{"compound": "Sr₂Au₄Zn₃Al", "space_group": "P4̄m2", "method": "r²SCAN", "volume of the unit cell [Å³]": 212.8, "number of formula units Z": 1, "volume per atom [Å³]": 21.28}
{"compound": "V6GeSi", "space_group": "Pm-3", "method": "GGA-PBEsol", "volume of the unit cell [Å³]": 103.1, "number of formula units Z": 1}
{"compound": "potassium azide (KN₃)", "space_group": "R3̄m", "method": "r²SCAN", "volume of the unit cell (hexagonal axes) [Å³]": 243.1, "number of formula units Z": 3}
{"compound": "BaAgCoF₆", "space_group": "I4̄", "method": "r2SCAN+U", "volume of the unit cell (Z = 2) [Å³]": 248.2}
{"compound": "HfSnO₄", "space_group": "P4̄m2", "method": "GGA-PBEsol", "volume of the unit cell (Z = 1) [Å³]": 67.24}
{"compound": "hcp Ca", "space_group": "P63/mmc", "method": "SCAN+rVV10", "volume of the unit cell (2 atoms) [Å³]": 86.23}
{"compound": "IrPt₈", "space_group": "I4/mmm", "method": "PET-OMat-S (machine-learned potential)", "volume of the unit cell [Å³]": 279.1, "number of atoms in the cell": 18}
{"compound": "Bi2Se2Te", "space_group": "R3m", "method": "PET-OMat-S+D3(BJ) (machine-learned potential)", "volume of the unit cell (hexagonal axes) [Å³]": 450.9, "number of atoms in the cell": 15}
{"compound": "rhombohedral barium bismuth oxide", "method": "r²SCAN", "volume of the unit cell (hexagonal axes, Z = 6) [Å³]": 498.7}
{"compound": "boron nitride (BN)", "space_group": "P6̄m2", "method": "LDA", "volume of the unit cell [Å³]": 34.87, "number of atoms in the cell": 4}
{"compound": "Co₂NiIn₂", "space_group": "R3m", "method": "r²SCAN", "volume of the unit cell (hexagonal axes, 15 atoms) [Å³]": 223.1}
{"compound": "CePt₈", "space_group": "P3̄1m", "method": "r²SCAN", "volume of the unit cell [Å³]": 148.0, "number of formula units Z": 1, "volume per atom [Å³]": 16.44}
{"compound": "SnSi5Ge6", "space_group": "Cm", "method": "GGA-PBE", "volume of the unit cell (Z = 2) [Å³]": 557.3, "volume per atom [Å³]": 23.22}
{"compound": "Au₂TeBr₆", "space_group": "R3̄", "method": "vdW-DF-cx", "volume of the unit cell (hexagonal axes) [Å³]": 746.8, "number of formula units Z": 3}
{"compound": "MoPd₆Au₂", "space_group": "C2/m", "method": "GGA-PBEsol", "volume of the unit cell (18 atoms) [Å³]": 270.9}
{"compound": "Y2MgIr2", "space_group": "Immm", "method": "r²SCAN", "volume of the unit cell (10 atoms) [Å³]": 209.1, "volume per atom [Å³]": 20.91}
{"compound": "Ir4Ag2Rh", "space_group": "Cmcm", "method": "PET-OMat-S (machine-learned potential)", "volume of the unit cell [Å³]": 429.7, "number of atoms in the cell": 28, "volume per atom [Å³]": 15.34}
{"compound": "Pd₂InO₄", "space_group": "I4₁/a", "method": "r²SCAN", "volume of the unit cell [Å³]": 317.5, "number of formula units Z": 4, "volume per atom [Å³]": 11.34}
{"compound": "TiPd₃Zn₂", "space_group": "P4/mmm", "method": "GAM", "volume of the unit cell [Å³]": 91.89, "number of atoms in the cell": 6}
{"compound": "Pd2Ga", "space_group": "I4/mmm", "method": "r²SCAN", "volume of the unit cell (6 atoms) [Å³]": 87.24}
{"compound": "Bi₅Te₄I", "space_group": "R3m", "method": "r2SCAN+D4", "volume of the unit cell (hexagonal axes, 30 atoms) [Å³]": 1098}
{"compound": "Ba₂Zn₇Cd", "space_group": "P4̄m2", "method": "PET-OMat-S (machine-learned potential)", "remark": "doubtful: it relaxed to a cell whose proportions differ from the given one's by over 8%", "volume of the unit cell [Å³]": 235.9, "number of formula units Z": 1}
{"compound": "Mg₄La₂PtCd", "space_group": "Amm2", "method": "HSE", "volume of the unit cell [Å³]": 402.4, "number of atoms in the cell": 16}
{"compound": "HgTa2O6", "space_group": "P42/mnm", "method": "GGA-PBEsol", "volume of the unit cell [Å³]": 228.9, "number of atoms in the cell": 18}
{"compound": "MgAg2SiTe4", "space_group": "Aem2", "method": "GGA-PBEsol", "volume of the unit cell (32 atoms) [Å³]": 978.1}
{"compound": "W2VSe4Te2", "space_group": "P3m1", "method": "rVV10", "volume of the unit cell [Å³]": 211.0, "number of formula units Z": 1, "volume per atom [Å³]": 23.45}
{"compound": "AuTeO₄", "space_group": "C2/m", "method": "r²SCAN", "volume of the unit cell (Z = 4) [Å³]": 308.6}
{"compound": "1T-NbTe2", "space_group": "P-3m1", "method": "vdW-DF-cx", "volume of the unit cell (Z = 1) [Å³]": 77.01, "volume per atom [Å³]": 25.67}
{"compound": "ScCo4Ru", "space_group": "F-43m", "method": "r²SCAN", "volume of the unit cell [Å³]": 307.0, "number of atoms in the cell": 24}
{"compound": "BiMnO(AsO4)", "space_group": "P-1", "method": "r2SCAN+rVV10", "volume of the unit cell (Z = 2) [Å³]": 216.6, "volume per atom [Å³]": 13.54}
{"compound": "hexagonal InGaO₃", "method": "r²SCAN", "volume of the unit cell (Z = 2) [Å³]": 115.0}
{"compound": "Ga3VO6", "space_group": "F222", "method": "r2SCAN+U", "volume of the unit cell (160 atoms) [Å³]": 1704}